Computed values

Ag9AlS6 (P1)
functional: r2SCAN with spin–orbit coupling
r2SCAN-calculated gap including spin-orbit effects: 0.44 eV

NaTlCl3 (No. 146)
functional: r2SCAN with spin–orbit coupling
r2SCAN-calculated gap including spin-orbit effects: 2.15 eV

C22H15NOS (No. 2)
functional: r2SCAN with spin–orbit coupling
r2SCAN-calculated gap including spin-orbit effects: 2.08 eV

CdZnO2 (No. 31)
functional: r2SCAN with spin–orbit coupling
r2SCAN-calculated gap including spin-orbit effects: 0.36 eV

Cs2LiAgSe2 (No. 72)
functional: r2SCAN with spin–orbit coupling
r2SCAN-calculated gap including spin-orbit effects: 2.04 eV

CaCl2 (No. 60)
functional: r2SCAN with spin–orbit coupling
r2SCAN-calculated gap including spin-orbit effects: 6.17 eV
lab value: CaCl2 (Pnnm): band gap = 10.5 eV (single crystal, XPS and quantum yield)

PbMg3Br8 (No. 166)
functional: r2SCAN with spin–orbit coupling
r2SCAN-calculated gap including spin-orbit effects: 3.19 eV

Rb3TaTe2S2 (Fmm2)
functional: r2SCAN with spin–orbit coupling
r2SCAN-calculated gap including spin-orbit effects: 2.00 eV